{"compound": "LaSbS2Br2", "space_group": "P2_1/c, no. 14", "system": "vacancy on the bromine sublattice, reduced coordinates (0.42, 0.12, 0.37), position 4e", "method": "r2SCAN+rVV10 with HSE06 band edges", "remark": "further charges may be stable", "zero phonon line (hole capture at charge 0) [eV]": 2.21, "relaxation energy (hole capture at charge 0) [eV]": 0.93, "mean phonon energy (hole capture at charge 0) [meV]": 17, "lower bound on the Huang Rhys factor (hole capture at charge 0)": 53.6, "classical barrier to nonradiative capture (hole capture at charge 0) [eV]": 0.45, "emission peak if radiative (hole capture at charge 0) [eV]": 1.29}
{"compound": "K2YPuTe4", "space_group": "P2/m, no. 10", "method": "r2SCAN+rVV10", "magnetic moment [μB/atom]": 0.0}
{"compound": "CuAuSn", "space_group": "I4/mmm", "system": "(001) surface, ending in Sn over Au", "method": "r2SCAN", "outer atoms move out from slab middle (Sn) [Å]": 0.03}
{"compound": "Ba3ZnON2", "space_group": "P4/mmm, no. 123", "system": "substitutional aluminum impurity at the zinc site, at the allowed chemical potentials that minimize its formation energy", "method": "r2SCAN with HSE06 band edges", "formation energy with Fermi level at valence band top (charge +1) [eV]": 0.70, "formation energy with Fermi level at valence band top (charge 0) [eV]": 1.75, "formation energy with Fermi level at valence band top (charge -1) [eV]": 3.13}
{"compound": "CsPaSe2", "space_group": "P21/m", "method": "r2SCAN+rVV10", "field gradient Vzz (Cs) [×10²¹ V/m²]": -17.9, "field gradient's asymmetry (Cs)": 0.01, "quadrupole coupling size (Cs) [MHz]": 1.49, "highest NQR line (Cs) [MHz]": 0.319}
{"compound": "ScS(100) [Fm-3m]/AlAs(100) [F-43m] stack", "method": "r2SCAN+rVV10", "remark": "this method failed a lab check: work of separation", "work of separation [J/m²]": 0.935}
{"compound": "Ba2MgAg3Zn4", "space_group": "P-4m2", "method": "r2SCAN", "absorption of a small sphere in water (400 to 700 nm) [μm²/μm³]": 25, "absorption of a small sphere in water (700 to 1350 nm) [μm²/μm³]": 3.5}
{"compound": "ThPbI5Br", "space_group": "Cc, no. 9", "method": "PBEsol", "highest zone-centre vibration of the computed cell [cm⁻¹]": 180.2, "energy of mixing from ThPbI6 and ThPbBr6 in the P-31c structure [meV/atom]": 2.239, "hole mass (harmonic mean over directions) [m_e]": 0.500}
{"compound": "sodium lanthanum titanate", "space_group": "P4/mmm, no. 123", "system": "under biaxial strain of +2% in the (100) plane", "method": "PBEsol", "energy relative to the unstrained cell [meV/atom]": 10.47, "mean in-plane stress, positive in tension [GPa]": 7.259}
{"compound": "Ta2Se3(10-1) [P2_1/m]/AlGaN2(010) [Pmc2_1] [wurtzite (10-10)] stack", "method": "r2SCAN+rVV10", "shortest distance across [Å]": 2.83, "interface dipole [eV]": -0.16}
{"compound": "Ni6Ga2N", "space_group": "P4/mmm, no. 123", "method": "r2SCAN", "quadrupole coupling size (N) [MHz]": 0.828, "highest NQR line (N) [MHz]": 0.621}
{"compound": "AgInGeSe4", "space_group": "I-4, no. 82", "method": "r2SCAN+rVV10", "density [g/cm³]": 5.59, "energy above competing phases [meV/atom]": -16, "cohesive energy [eV/atom]": 3.39}
{"compound": "LaCoIn5", "space_group": "P4/mmm, no. 123", "system": "strained +0.75% in shear between [100] and [001]", "method": "r2SCAN", "calculated band gap [eV]": 0.0}
{"compound": "Ba16Re6O37", "space_group": "C2/m, no. 12", "method": "r2SCAN", "nearest neighbours (Re–O) [Å]": 1.81, "nearest neighbours (Ba–O) [Å]": 2.47}
{"compound": "CeCuAsH", "space_group": "P-3m1", "method": "HSE06", "calculated least direct gap [eV]": 0.36}
{"compound": "Zr3NiRh2Al3", "space_group": "P-62m", "method": "r2SCAN", "interband ε2 (0.5 eV)": 44, "interband ε2 (0.75 eV)": 24, "interband ε2 (1 eV)": 26, "interband ε2 (1.25 eV)": 39, "interband ε2 (1.5 eV)": 32, "interband ε2 (2 eV)": 28}
{"compound": "BaScF6", "space_group": "R-3m", "method": "r2SCAN", "field gradient Vzz (Ba) [×10²¹ V/m²]": 11.5, "field gradient's asymmetry (Ba)": 0.00, "quadrupole coupling size (Ba) [MHz]": 65.5, "highest NQR line (Ba) [MHz]": 32.8, "field gradient Vzz (Sc) [×10²¹ V/m²]": -2.82, "field gradient's asymmetry (Sc)": 0.00}
{"compound": "TaFe2Ir", "space_group": "P4/mmm, no. 123", "method": "r2SCAN", "mean interband ε2 from 800 to 2500 nm": 39}
{"compound": "Sb2TeS2", "space_group": "R-3m, no. 166", "method": "r2SCAN+rVV10", "electrons per atom (filled shells, Sb 5s)": 1.9, "band centre from the valence band top (filled shells, Sb 5s) [eV]": -8.45, "electrons per atom (filled shells, Sb 5p)": 2.5, "electrons per atom (filled shells, Te 5s)": 1.8, "band centre from the valence band top (filled shells, Te 5s) [eV]": -10.90, "electrons per atom (filled shells, Te 5p)": 4.4}
{"compound": "rock-salt niobium carbide", "space_group": "Fm-3m, no. 225", "method": "isotropic Eliashberg theory in r2SCAN", "superconducting temperature by isotropic Eliashberg theory in r2SCAN, with any correction for spin-orbit coupling [K]": 16.3}
{"compound": "silver zinc tin sulfide", "space_group": "I-4, no. 82", "system": "vacancy on the zinc sublattice, at the allowed chemical potentials that minimize its formation energy", "method": "r2SCAN with HSE06 band edges", "formation energy with Fermi level at valence band top (charge +2) [eV]": 1.63, "formation energy with Fermi level at valence band top (charge 0) [eV]": 1.58, "formation energy with Fermi level at valence band top (charge -2) [eV]": 2.99}
{"compound": "K2Os3VO12", "space_group": "Cm", "method": "HSE06", "calculated least direct gap [eV]": 0.38}
{"compound": "Y5P4Te", "space_group": "Immm, no. 71", "method": "r2SCAN", "unscreened plasma energy of free electrons [eV]": 3.20, "least unscreened plasma energy over polarisations [eV]": 2.53, "lowest plasmon [eV]": 1.10, "width of clear window above plasmon [eV]": 0.53, "sunlight absorbed by an opaque piece [%]": 65, "daylight through a 10 nm film [%]": 45}
{"compound": "YMnGaO5", "space_group": "Pbam", "method": "r2SCAN", "volume [Å³/atom]": 11}